First-principles data

Within a calculation of effective masses (r2SCAN on HSE06's structure, without spin-orbit coupling), tetragonal Li1 Lu1 O2 (I41/amd) is found to have an average effective mass of holes of 1.20 m0, a conduction-band density of states effective mass of 0.454 m0, an electron effective mass in the lightest direction of 0.36 m0, an electron effective mass in the heaviest direction of 0.523 m0, a vertical energy gap from the conduction band edge to the next band up of 0.68 eV and a hole density-of-states effective mass of 4.186 m0. Within r2SCAN+rVV10, monoclinic F8 Sn1 Ti1 (P2) is found to have a theoretical density of 4.02 g cm⁻³, an E_hull (compound itself excluded from the hull) of 59 meV/atom and a cohesive energy (E_coh) of 4.65 eV per atom. Within LDA, a (001)-oriented B1 MgSe surface (slab thickness = 13.6 Å) is found to have a theoretical lowest direct band-gap energy E_dir of 2.107 eV. As measured, bulk MgSe (zinc blende, F-43m) has a band gap of 4.05 eV (300 K). Within a calculation of effective masses (r2SCAN on HSE06+D3's structure, without spin-orbit coupling), CuI (P-3m1) is found to have an average effective mass of holes of 2.07 m0, a conduction-band density of states effective mass of 0.24 m0, an electron effective mass in the lightest direction of 0.19 m0, an electron effective mass in the heaviest direction of 0.29 m0, a vertical energy gap from the conduction band edge to the next band up of 1.16 eV and a hole density-of-states effective mass of 3.57 m0. As measured, CuI (F-43m) has an electron mass of 0.33 m_e (from emission band temperature shift, exciton-electron collision emission). As measured, CuI (γ, F-43m) has a hole mass of 1.4 m_e.